Simulation summary

formula & symmetry & method & theoretical energy gap [eV] \\
\hline
BaI2 & P4/nmm & r²SCAN+rVV10 & 3.03 \\
tetragonal BeMgTe$_2$ & I-42d, tetragonal & hybrid DFT (HSE06) & 2.86 \\
orthorhombic NbCa$_3$N$_3$ & Cmcm, orthorhombic & hybrid DFT (HSE06) & 1.20 \\
trigonal NbZrN & P3m1, trigonal & DFT (LDA) & 0.00 \\